Simulation summary

formula; space group; theory; E_exfol [meV/Å^2]; exfoliation energy [meV per atom]; ionisation energy of the monolayer [eV]
Tl2PbBe2F8; R-3m; r²SCAN+rVV10; 23.3; 46; 6.92